DFT results

| Formula | Space group | System | Theory | Result |
|---|---|---|---|---|
| CoPd2Be15 | P3m1 | (10-11) surface, no spin | r2SCAN | surface energy 2.37 J/m2 |
| TiWSi | Pnma, No. 62 | - | r2SCAN | electrons per atom (filled shells, Ti 3d) 2.9; band centre from the Fermi level (filled shells, Ti 3d) -2.13 eV; electrons per atom (filled shells, W 5d) 5.2; band centre from the Fermi level (filled shells, W 5d) -3.04 eV; electrons per atom (filled shells, Si 3p) 3.0; band centre from the Fermi level (filled shells, Si 3p) -3.99 eV |